Q: What does GGA-PBE give for CuLiO (Cmme, #67)?
A: The cell volume V (Z = 4) is 152.9 Å³ and the volume per atom is 12.74 Å³.

Task: estimate the PET-OMat-S (machine-learned potential) result for CGeSi3 (R3m, #160).
Answer: volume of the unit cell (hexagonal axes) 499.6 Å³ and number of formula units Z 6

Task: estimate the r²SCAN result for Sc2YGe (P2_1/c, #14).
Answer: unit cell volume (Z = 20) 1898 Å³ and volume per atom 23.72 Å³

Task: estimate the r2SCAN+rVV10 result for wurtzite InSb (P63mc).
Answer: unit-cell volume (Z = 2) 138.6 Å³

Task: estimate the GGA-PBEsol result for Pt6AuSb (Fm-3m).
Answer: cell volume V (32 atoms) 508.4 Å³

Q: What does HSE give for Th2O2NF (P-4m2, #115)?
A: The cell volume (6 atoms) is 89.88 Å³ and the volume per atom is 14.98 Å³.

Task: estimate the r²SCAN result for Ga3Y4 (R-3, #148).
Answer: volume of the conventional unit cell (hexagonal axes) 1016 Å³, number of formula units Z 6 and volume per atom 24.19 Å³

Task: estimate the SevenNet-0+D3(BJ) (machine-learned potential) result for TlBiCl6 (P312).
Answer: unit cell volume 242.1 Å³, number of formula units Z 1 and volume per atom 30.27 Å³

Q: What does r²SCAN give for Na3PSe4 (Pmn21)?
A: The volume of the conventional unit cell (16 atoms) is 475.6 Å³ and the volume per atom is 29.73 Å³.

Task: estimate the r²SCAN result for SnGe9 (I-4m2, #119).
Answer: unit cell volume 479.7 Å³ and number of formula units Z 2

Q: What does r²SCAN give for NbBiLi2O6 (R3, #146)?
A: The cell volume V (hexagonal axes) is 330.1 Å³, the number of formula units Z is 3 and the volume per atom is 11.00 Å³.

Q: What does r²SCAN give for Pd4La2As3Te (P-4m2, #115)?
A: The unit cell volume is 207.6 Å³ and the number of atoms in the cell is 10.

Q: What does GGA-PBEsol give for InYSe3 (P2_1/m, #11)?
A: The unit cell volume is 292.8 Å³, the number of formula units Z is 2 and the volume per atom is 29.28 Å³.

Q: What does GGA-PBEsol give for SnTi3 (Pm-3m, #221)?
A: The unit cell volume is 69.46 Å³ and the number of formula units Z is 1.

Task: estimate the GGA-PBEsol result for ZrCo6Pb4Si2 (P-6m2).
Answer: volume of the unit cell 197.6 Å³ and number of formula units Z 1

Q: What does r²SCAN give for gamma-VH2 (Fm-3m)?
A: The volume of the conventional unit cell (Z = 4) is 73.41 Å³.

Q: What does r²SCAN give for m-Ni4B3?
A: The volume of the conventional unit cell (28 atoms) is 233.5 Å³.

Task: estimate the r²SCAN result for Mg2CaSe3 (Immm, #71).
Answer: cell volume V 269.2 Å³ and number of formula units Z 2

Task: estimate the GGA-PBEsol result for Al8Ru (I4/mmm, #139).
Answer: unit cell volume 275.3 Å³, number of atoms in the cell 18 and volume per atom 15.30 Å³

Task: estimate the PET-OMat-S (machine-learned potential) result for TaCoNiGa (P4/nmm).
Answer: unit cell volume (8 atoms) 106.1 Å³

Task: estimate the r2SCAN+rVV10 result for LuInS2 (R-3m).
Answer: unit cell volume (hexagonal axes, 12 atoms) 289.3 Å³

Task: estimate the LAK result for RuCoPtSi6 (Imm2).
Answer: cell volume 257.9 Å³ and number of atoms in the cell 18

Task: estimate the SCAN result for AlZnCuSc (F-43m, #216).
Answer: unit cell volume (16 atoms) 241.5 Å³

Task: estimate the HSE result for CdAu2SiSe2Te2 (Fmm2, #42).
Answer: unit cell volume (Z = 4) 896.5 Å³

Q: What does r²SCAN give for NbBa3As3O (Pnma, #62)?
A: The unit-cell volume is 1038 Å³, the number of atoms in the cell is 32 and the volume per atom is 32.44 Å³.

Task: estimate the GGA-PBEsol result for GeSi5C6 (P3m1, #156).
Answer: conventional cell volume (12 atoms) 127.2 Å³ and volume per atom 10.60 Å³

Task: estimate the CHGNet 0.3.0 (machine-learned potential) result for CuLaSTe (P2_1/c, #14).
Answer: unit cell volume (Z = 4) 383.0 Å³ and volume per atom 23.94 Å³

Task: estimate the r²SCAN result for AuNaSi (Imm2, #44).
Answer: conventional cell volume (Z = 4) 227.4 Å³

Q: What does r²SCAN give for PtMg3 (P6_3/mmc, #194)?
A: The unit-cell volume (Z = 2) is 151.4 Å³ and the volume per atom is 18.92 Å³.

Task: estimate the PBE+D3 result for In2TeSe (R3m).
Answer: volume of the unit cell (hexagonal axes, 24 atoms) 801.8 Å³

Task: estimate the GGA-PBE result for B4 ZnO.
Answer: unit-cell volume 49.87 Å³ and number of atoms in the cell 4

Q: What does r²SCAN give for Sn3Sc9N2 (P-3m1, #164)?
A: The unit cell volume is 268.5 Å³ and the number of formula units Z is 1.